DyTaN2 (Pnma) | r2SCAN, at 300 K with vibrations | mean atomic volume at T = 300 K (r²SCAN, lattice vibrations included): 12.59 Å³/atom